Simulation summary

| crystal | symmetry | theory | remark | result |
|---|---|---|---|---|
| FeTaV2O8 | Immm | r²SCAN+U | - | volume of the unit cell (24 atoms) 251.5 Å³ |
| PdNi11Ta2Ca2 | I4/mmm | PBEsol | - | unit cell volume (Z = 2) 413.9 Å³; volume per atom 12.93 Å³ |
| ZnTa4B | P4/mcc | r2SCAN | - | unit cell volume (12 atoms) 180.5 Å³ |
| AlPt2La | R-3m | PET-OMat-S (machine-learned potential) | - | cell volume (hexagonal axes) 254.0 Å³; number of formula units Z 3 |
| CrMoO4 | I41md | HSE06 | - | unit cell volume (Z = 4) 252.0 Å³ |
| In3GaP4 | Cm | PBEsol | - | cell volume 383.0 Å³; number of atoms in the cell 16 |
| SnPbSr2F8 | P4mm | PET-MAD-S 1.6+D3(BJ) (machine-learned potential) | - | volume of the conventional unit cell (12 atoms) 189.5 Å³ |
| Al2YLaO6 | P4/mmm | PBEsol | - | unit cell volume (10 atoms) 103.3 Å³ |
| LaCl | C2/m | rVV10 | - | conventional cell volume (Z = 4) 265.0 Å³ |
| NiMn2Se4 | Fd-3m | PBE | doubtful | cell volume V (Z = 8) 1094 Å³ |
| BaLaO2I | P21/m | r²SCAN+rVV10 | - | unit-cell volume 274.9 Å³; number of formula units Z 2 |
| Mo3C | Pnma | r2SCAN | - | cell volume 204.8 Å³; number of formula units Z 4 |
| Li2AgTaTe4 | P-42m | r2SCAN | - | unit cell volume 254.6 Å³; number of formula units Z 1 |
| LiK3F4 | Pm-3m | PBEsol | - | volume of the unit cell (8 atoms) 134.8 Å³ |
| Al2NiTh | Cmcm | r2SCAN | - | volume of the conventional unit cell 303.4 Å³; number of atoms in the cell 16 |
| FeLaSrO4 | Cmcm | PW91 | - | cell volume 379.1 Å³; number of atoms in the cell 28; volume per atom 13.54 Å³ |
| Sr2As2O2Se3 | C2/c | r2SCAN | - | unit cell volume 853.6 Å³; number of formula units Z 4; volume per atom 23.71 Å³ |
| AgNa5K2Se4 | Cm | PBE | - | unit cell volume 656.8 Å³; number of atoms in the cell 24 |
| VNbY2O8 | I-4m2 | HSE06 | - | cell volume V 332.9 Å³; number of atoms in the cell 24 |
| InTa35TiSi17C18 | P3m1 | r2SCAN | - | unit cell volume (72 atoms) 992.9 Å³ |
| Ti3GeO | Cmcm | SevenNet-l3i5 (machine-learned potential) | - | cell volume (Z = 4) 266.1 Å³; volume per atom 13.30 Å³ |
| GaNiNd3S7 | P6_3 | r2SCAN | - | cell volume V 524.9 Å³; number of formula units Z 2 |
| InLu2Se | R-3m | r2SCAN | - | unit-cell volume (hexagonal axes) 295.3 Å³; number of formula units Z 3 |
| AgSbAsF12 | P1 | BEEF-vdW | - | cell volume 226.8 Å³; number of atoms in the cell 15; volume per atom 15.12 Å³ |
| Mo2S3Se | Cm | LDA | - | unit cell volume (12 atoms) 210.8 Å³ |
| BiTaSrO6 | P312 | MACE-MPA-0 (machine-learned potential) | - | unit cell volume 143.0 Å³; number of formula units Z 1; volume per atom 15.88 Å³ |
| Co3Ru2Si10 | R-3m | r2SCAN | - | cell volume V (hexagonal axes) 604.1 Å³; number of atoms in the cell 45 |
| MgZnPbSnS4 | P2/m | r2SCAN | - | unit cell volume (8 atoms) 169.4 Å³ |
| CoAuIn | Imma | PBEsol | - | volume of the unit cell 213.1 Å³; number of atoms in the cell 12 |
| Al3NiCuIrY3 | P-62m | r2SCAN | - | volume of the unit cell (18 atoms) 341.0 Å³ |
| PtLa2I2 | P-3m1 | vdW-DF-cx | - | unit cell volume (Z = 1) 172.2 Å³; volume per atom 34.45 Å³ |
| Cd4HgZnS6 | P3m1 | Stillinger-Weber (force field) | - | cell volume 287.3 Å³; number of atoms in the cell 12 |